First-principles data

When CuHfSi₂ (space group No. 129) is calculated with r2SCAN, the DOS at the Fermi level (SOC included) is 0.34 per eV per atom and the atomization energy per atom with SOC is 5.28 eV per atom. We ran r2SCAN on AuCu₂AsS₄ (space group No. 121) and found that its DOS at the Fermi level (SOC included) is 0.007 per eV per atom. When Ca3PtAu3 (space group C2/m) is calculated with r2SCAN, the DOS at the Fermi level (SOC included) is 0.34 per eV per atom. We ran r²SCAN+rVV10 on AsTe2 (space group P21) and found that its DOS at the Fermi level (SOC included) is 0.02 per eV per atom. We ran r2SCAN on Ga₃NiTa₂ (space group No. 194) and found that its DOS at the Fermi level (SOC included) is 0.34 per eV per atom. When CrW₅V₄ (space group No. 123) is calculated with r2SCAN, the DOS at the Fermi level (SOC included) is 0.57 per eV per atom and the atomization energy per atom with SOC is 6.04 eV per atom. We ran r2SCAN on Y2Rh3IrSi4 (space group P-4m2) and found that its DOS at the Fermi level (SOC included) is 0.40 per eV per atom and its atomization energy per atom with SOC is 6.08 eV per atom. When Nb₂Te₃ (space group No. 11) is calculated with r2SCAN, the DOS at the Fermi level (SOC included) is 0.42 per eV per atom. When La2Ni3AuSb4 (space group P-4m2) is calculated with r2SCAN, the DOS at the Fermi level (SOC included) is 0.36 per eV per atom. When PtBaSi (space group No. 14) is calculated with r2SCAN, the DOS at the Fermi level (SOC included) is 0.37 per eV per atom. We ran r2SCAN on BeNbTaB (space group No. 38) and found that its DOS at the Fermi level (SOC included) is 0.37 per eV per atom and its atomization energy per atom with SOC is 6.57 eV per atom. We ran r2SCAN on GaPt₂YGe (space group No. 129) and found that its DOS at the Fermi level (SOC included) is 0.51 per eV per atom. When Pt₂FeZr₆ (space group No. 38) is calculated with r2SCAN, the DOS at the Fermi level (SOC included) is 0.86 per eV per atom and the atomization energy per atom with SOC is 5.89 eV per atom. We ran r²SCAN+rVV10 on AuGeTe (space group No. 1) and found that its DOS at the Fermi level (SOC included) is 0.05 per eV per atom. When Sn₂La₅Se₂ (space group No. 64) is calculated with r²SCAN+rVV10, the DOS at the Fermi level (SOC included) is 0.65 per eV per atom. When Li4MnU3Se8 (space group R-3m) is calculated with r2SCAN, the DOS at the Fermi level (SOC included) is 0.21 per eV per atom.